compound, symmetry, method, result, observed
rhombohedral SmSI, "R-3m, no. 166", r2SCAN+rVV10, vibrational entropy (50 K) 21.6 J/(mol K); vibrational entropy (100 K) 51.0 J/(mol K); vibrational entropy (200 K) 93.0 J/(mol K); vibrational entropy (298 K) 120.6 J/(mol K); vibrational entropy (600 K) 171.6 J/(mol K); vibrational entropy (1000 K) 209.4 J/(mol K), -
orthorhombic VCrO5, "Pnma, no. 62", r2SCAN+U, vibrational entropy (50 K) 8.4 J/(mol K); vibrational entropy (100 K) 31.5 J/(mol K); vibrational entropy (200 K) 84.0 J/(mol K); vibrational entropy (298 K) 128.1 J/(mol K); vibrational entropy (600 K) 227.5 J/(mol K); vibrational entropy (1000 K) 310.8 J/(mol K), -
hexagonal Nb3Bi2S6, "P63/mcm, no. 193", r2SCAN, vibrational entropy (50 K) 41 J/(mol K); vibrational entropy (100 K) 106 J/(mol K); vibrational entropy (200 K) 227 J/(mol K); vibrational entropy (298 K) 318 J/(mol K); vibrational entropy (600 K) 497 J/(mol K); vibrational entropy (1000 K) 635 J/(mol K), -
rhombohedral samarium oxide fluoride (SmOF), -, r2SCAN, vibrational entropy (50 K) 4.2 J/(mol K); vibrational entropy (100 K) 17.4 J/(mol K); vibrational entropy (200 K) 45.9 J/(mol K); vibrational entropy (298 K) 69.3 J/(mol K); vibrational entropy (600 K) 116.7 J/(mol K); vibrational entropy (1000 K) 153.9 J/(mol K), -
rhombohedral tetraboron carbide (B4C), "R-3m, no. 166", r2SCAN, vibrational entropy (50 K) 0.0 J/(mol K); vibrational entropy (100 K) 1.5 J/(mol K); vibrational entropy (200 K) 10.0 J/(mol K); vibrational entropy (298 K) 25.5 J/(mol K); vibrational entropy (600 K) 77.5 J/(mol K); vibrational entropy (1000 K) 131.0 J/(mol K), standard entropy = 27.11 J/(mol K) (298.15 K)
L12 FeNi3, Pm-3m, r2SCAN, vibrational entropy (50 K) 3.6 J/(mol K); vibrational entropy (100 K) 24.0 J/(mol K); vibrational entropy (200 K) 70.8 J/(mol K); vibrational entropy (298 K) 105.6 J/(mol K); vibrational entropy (600 K) 172.0 J/(mol K); vibrational entropy (1000 K) 222.0 J/(mol K), -
trigonal Bi2SrBa2, "P-3m1, no. 164", r2SCAN+rVV10, vibrational entropy (50 K) 65.5 J/(mol K); vibrational entropy (100 K) 136.0 J/(mol K); vibrational entropy (200 K) 218.0 J/(mol K); vibrational entropy (298 K) 267.0 J/(mol K); vibrational entropy (600 K) 353.5 J/(mol K); vibrational entropy (1000 K) 417.0 J/(mol K), -
Ba5PtSe4, I4/mmm, r2SCAN+rVV10, vibrational entropy (50 K) 89 J/(mol K); vibrational entropy (100 K) 215 J/(mol K); vibrational entropy (200 K) 374 J/(mol K); vibrational entropy (298 K) 471 J/(mol K); vibrational entropy (600 K) 644 J/(mol K); vibrational entropy (1000 K) 771 J/(mol K), -
tetragonal Sm3Si6N11, "P4bm, no. 100", r2SCAN, vibrational entropy (50 K) 16 J/(mol K); vibrational entropy (100 K) 64 J/(mol K); vibrational entropy (200 K) 174 J/(mol K); vibrational entropy (298 K) 280 J/(mol K); vibrational entropy (600 K) 542 J/(mol K); vibrational entropy (1000 K) 772 J/(mol K), -
monoclinic GaCaBaF7, "P2/c, no. 13", r2SCAN, vibrational entropy (50 K) 23 J/(mol K); vibrational entropy (100 K) 75 J/(mol K); vibrational entropy (200 K) 178 J/(mol K); vibrational entropy (298 K) 258 J/(mol K); vibrational entropy (600 K) 418 J/(mol K); vibrational entropy (1000 K) 542 J/(mol K), -
orthorhombic SnCuSbS4, "Imma, no. 74", r2SCAN, vibrational entropy (50 K) 30.1 J/(mol K); vibrational entropy (100 K) 85.4 J/(mol K); vibrational entropy (200 K) 176.4 J/(mol K); vibrational entropy (298 K) 239.4 J/(mol K); vibrational entropy (600 K) 357.0 J/(mol K); vibrational entropy (1000 K) 445.2 J/(mol K), -
tetragonal CuBa2Si2O7, "P-421m, no. 113", r2SCAN, vibrational entropy (50 K) 25 J/(mol K); vibrational entropy (100 K) 80 J/(mol K); vibrational entropy (200 K) 179 J/(mol K); vibrational entropy (298 K) 258 J/(mol K); vibrational entropy (600 K) 430 J/(mol K); vibrational entropy (1000 K) 572 J/(mol K), -
Cs2Au2TiTe4, C222, r2SCAN+rVV10, vibrational entropy (50 K) 108.9 J/(mol K); vibrational entropy (100 K) 220.5 J/(mol K); vibrational entropy (200 K) 359.1 J/(mol K); vibrational entropy (298 K) 444.6 J/(mol K); vibrational entropy (600 K) 599.4 J/(mol K); vibrational entropy (1000 K) 713.7 J/(mol K), -
alpha-cesium orthomolybdate (Cs2MoO4), "Pnma, no. 62", r2SCAN, vibrational entropy (50 K) 56.7 J/(mol K); vibrational entropy (100 K) 116.9 J/(mol K); vibrational entropy (200 K) 196.0 J/(mol K); vibrational entropy (298 K) 249.9 J/(mol K); vibrational entropy (600 K) 357.7 J/(mol K); vibrational entropy (1000 K) 442.4 J/(mol K), "standard entropy = 248.4 J/(mol K) (rhombic, 298 K)"
dilithium tungstate-IV (Li2WO4), "C2/c, no. 15", r2SCAN, vibrational entropy (50 K) 9.1 J/(mol K); vibrational entropy (100 K) 29.4 J/(mol K); vibrational entropy (200 K) 78.4 J/(mol K); vibrational entropy (298 K) 123.9 J/(mol K); vibrational entropy (600 K) 226.1 J/(mol K); vibrational entropy (1000 K) 310.1 J/(mol K), "Li2WO4 (trigonal, R-3): standard entropy = 113 J/(mol K)"
monoclinic BSF, "P21/m, no. 11", r2SCAN+rVV10, vibrational entropy (50 K) 5.7 J/(mol K); vibrational entropy (100 K) 16.2 J/(mol K); vibrational entropy (200 K) 37.5 J/(mol K); vibrational entropy (298 K) 56.1 J/(mol K); vibrational entropy (600 K) 97.8 J/(mol K); vibrational entropy (1000 K) 132.9 J/(mol K), -
monoclinic W2SmTlO8, "C2/c, no. 15", r2SCAN, vibrational entropy (50 K) 36 J/(mol K); vibrational entropy (100 K) 94 J/(mol K); vibrational entropy (200 K) 198 J/(mol K); vibrational entropy (298 K) 281 J/(mol K); vibrational entropy (600 K) 460 J/(mol K); vibrational entropy (1000 K) 605 J/(mol K), -
Mg2HfO4, C2/m, r2SCAN, vibrational entropy (50 K) 7.0 J/(mol K); vibrational entropy (100 K) 25.9 J/(mol K); vibrational entropy (200 K) 74.9 J/(mol K); vibrational entropy (298 K) 120.4 J/(mol K); vibrational entropy (600 K) 224.0 J/(mol K); vibrational entropy (1000 K) 308.7 J/(mol K), -
orthorhombic SnSrOTe, "Pnma, no. 62", r2SCAN+rVV10, vibrational entropy (50 K) 25.6 J/(mol K); vibrational entropy (100 K) 63.6 J/(mol K); vibrational entropy (200 K) 116.4 J/(mol K); vibrational entropy (298 K) 152.0 J/(mol K); vibrational entropy (600 K) 218.4 J/(mol K); vibrational entropy (1000 K) 268.8 J/(mol K), -
BaSrAuSb, F-43m, r2SCAN+rVV10, vibrational entropy (50 K) 53.6 J/(mol K); vibrational entropy (100 K) 108.8 J/(mol K); vibrational entropy (200 K) 174.0 J/(mol K); vibrational entropy (298 K) 213.2 J/(mol K); vibrational entropy (600 K) 282.4 J/(mol K); vibrational entropy (1000 K) 333.2 J/(mol K), -
orthorhombic TaTlS3, "Pnma, no. 62", r2SCAN, vibrational entropy (50 K) 40.5 J/(mol K); vibrational entropy (100 K) 82.5 J/(mol K); vibrational entropy (200 K) 146.5 J/(mol K); vibrational entropy (298 K) 190.5 J/(mol K); vibrational entropy (600 K) 274.0 J/(mol K); vibrational entropy (1000 K) 336.5 J/(mol K), -
C15 Laves phase Pd2Ba, "Fd-3m, no. 227", r2SCAN, vibrational entropy (50 K) 22.2 J/(mol K); vibrational entropy (100 K) 58.5 J/(mol K); vibrational entropy (200 K) 105.3 J/(mol K); vibrational entropy (298 K) 134.1 J/(mol K); vibrational entropy (600 K) 186.0 J/(mol K); vibrational entropy (1000 K) 224.1 J/(mol K), -
tetragonal BiInPt2Hf2, "I-42d, no. 122", r2SCAN, vibrational entropy (50 K) 29.4 J/(mol K); vibrational entropy (100 K) 91.2 J/(mol K); vibrational entropy (200 K) 180.6 J/(mol K); vibrational entropy (298 K) 237.6 J/(mol K); vibrational entropy (600 K) 340.2 J/(mol K); vibrational entropy (1000 K) 416.4 J/(mol K), -
monoclinic CuCr3P4O16, "Pm, no. 6", r2SCAN+U, vibrational entropy (50 K) 10 J/(mol K); vibrational entropy (100 K) 60 J/(mol K); vibrational entropy (200 K) 199 J/(mol K); vibrational entropy (298 K) 331 J/(mol K); vibrational entropy (600 K) 650 J/(mol K); vibrational entropy (1000 K) 929 J/(mol K), -
triclinic V4CrMnO12, "P1, no. 1", r2SCAN+U, vibrational entropy (50 K) 27 J/(mol K); vibrational entropy (100 K) 92 J/(mol K); vibrational entropy (200 K) 232 J/(mol K); vibrational entropy (298 K) 351 J/(mol K); vibrational entropy (600 K) 612 J/(mol K); vibrational entropy (1000 K) 828 J/(mol K), -
Y3Mg2TiS8, R-3m, r2SCAN, vibrational entropy (50 K) 31 J/(mol K); vibrational entropy (100 K) 111 J/(mol K); vibrational entropy (200 K) 274 J/(mol K); vibrational entropy (298 K) 395 J/(mol K); vibrational entropy (600 K) 626 J/(mol K); vibrational entropy (1000 K) 802 J/(mol K), -
monoclinic TlSbO2, "C2/c, no. 15", r2SCAN+rVV10, vibrational entropy (50 K) 26.8 J/(mol K); vibrational entropy (100 K) 55.6 J/(mol K); vibrational entropy (200 K) 98.8 J/(mol K); vibrational entropy (298 K) 130.8 J/(mol K); vibrational entropy (600 K) 194.4 J/(mol K); vibrational entropy (1000 K) 244.0 J/(mol K), -
Zr2Cu, I4/mmm, r2SCAN, vibrational entropy (50 K) 14.4 J/(mol K); vibrational entropy (100 K) 43.2 J/(mol K); vibrational entropy (200 K) 86.7 J/(mol K); vibrational entropy (298 K) 114.9 J/(mol K); vibrational entropy (600 K) 166.2 J/(mol K); vibrational entropy (1000 K) 204.0 J/(mol K), -
orthorhombic chromium monoboride (CrB), "Cmcm, no. 63", r2SCAN, vibrational entropy (50 K) 0.2 J/(mol K); vibrational entropy (100 K) 3.0 J/(mol K); vibrational entropy (200 K) 13.6 J/(mol K); vibrational entropy (298 K) 25.0 J/(mol K); vibrational entropy (600 K) 52.6 J/(mol K); vibrational entropy (1000 K) 76.4 J/(mol K), standard entropy = 24.1 J/(mol K) (298 K)
monoclinic CdRbPO4, "P21/m, no. 11", r2SCAN, vibrational entropy (50 K) 23.8 J/(mol K); vibrational entropy (100 K) 63.7 J/(mol K); vibrational entropy (200 K) 126.7 J/(mol K); vibrational entropy (298 K) 173.6 J/(mol K); vibrational entropy (600 K) 274.4 J/(mol K); vibrational entropy (1000 K) 357.7 J/(mol K), -
Ti6O11(OH)2, C2/m, r2SCAN, vibrational entropy (100 K) 65 J/(mol K); vibrational entropy (200 K) 202 J/(mol K); vibrational entropy (298 K) 330 J/(mol K); vibrational entropy (600 K) 624 J/(mol K); vibrational entropy (1000 K) 867 J/(mol K), -
Sc2IrO6, P42/mnm, r2SCAN, vibrational entropy (50 K) 7.2 J/(mol K); vibrational entropy (100 K) 32.4 J/(mol K); vibrational entropy (200 K) 98.1 J/(mol K); vibrational entropy (298 K) 158.4 J/(mol K); vibrational entropy (600 K) 291.6 J/(mol K); vibrational entropy (1000 K) 401.4 J/(mol K), -